monoclinic MoSn3S6Se2 (C2/m) by rev-vdW-DF2 → volume of the unit cell (Z = 2) 589.8 Å³
HfZr3STe7 (P3m1) by rev-vdW-DF2 → volume of the unit cell 346.4 Å³, number of formula units Z 1
tetragonal CuAuCdGeTe4 (I-4) by LDA → volume of the unit cell (16 atoms) 452.3 Å³
trigonal Ti2W2AlC3 (P3m1) by PBE → volume of the unit cell 192.3 Å³, number of formula units Z 2, volume per atom 12.02 Å³
monoclinic CSi7 (Pm) by PBE → volume of the unit cell (Z = 2) 279.1 Å³, volume per atom 17.44 Å³
CeNi2P2 (I4/mmm) by PBEsol → volume of the unit cell (Z = 2) 141.2 Å³
B2 ScAg (Pm-3m) by rVV10 → volume of the unit cell (Z = 1) 40.82 Å³
fcc silver by SevenNet-0 (machine-learned potential) → volume of the unit cell 72.37 Å³, number of atoms in the cell 4